Calculations on sodium uranium tin sulfide (Na2USn2S6) in C2/m with r2SCAN+rVV10 shifted to the HSE06 gap yield a calculated energy difference ΔE (absorption onset minus band gap) of 0.40 eV, a direct absorption onset at α = 10 μm⁻¹ of 1.94 eV, a direct absorption coefficient at 589 nm of 20 per μm and an ideal PCE at 0.5 μm absorber thickness (direct transitions only) of 23.4 %.

With r²SCAN, we obtain for Re4Al3 in R-3 an E_f of -0.04 eV/atom.